{"compound": "Fe-Co-Pt compound Fe5Co4Pt", "space_group": "P4/mmm", "method": "PET-OMat-S (machine-learned potential)", "volume of the unit cell [Å³]": 119.8, "number of atoms in the cell": 10, "volume per atom [Å³]": 11.98}
{"compound": "half-Heusler TiPtSn", "method": "DFT-PBEsol", "volume of the unit cell [Å³]": 233.5, "number of formula units Z": 4}
{"compound": "MnAs", "space_group": "F-43m", "method": "DFT-r2SCAN", "volume of the unit cell [Å³]": 187.3, "number of atoms in the cell": 8}
{"compound": "In4Al3N2Sb5", "space_group": "R3m", "method": "DFT-PBEsol", "volume of the unit cell (hexagonal axes) [Å³]": 1105, "number of formula units Z": 3, "volume per atom [Å³]": 26.31}
{"compound": "cesium platinum carbide Cs2PtC2", "space_group": "P-3m1", "method": "DFT-r2SCAN", "volume of the unit cell (Z = 1) [Å³]": 146.3, "volume per atom [Å³]": 29.25}
{"compound": "C6H4N8O3", "space_group": "C2/c", "method": "r²SCAN+rVV10", "volume of the unit cell [Å³]": 863.5, "number of atoms in the cell": 84}
{"compound": "SiSn3O8", "space_group": "C2/m", "method": "PET-OMAD-S (machine-learned potential)", "volume of the unit cell (24 atoms) [Å³]": 263.2}
{"compound": "niobium rhodium telluride NbRhTe5", "space_group": "Cmcm", "method": "r²SCAN+rVV10", "volume of the unit cell (28 atoms) [Å³]": 759.6}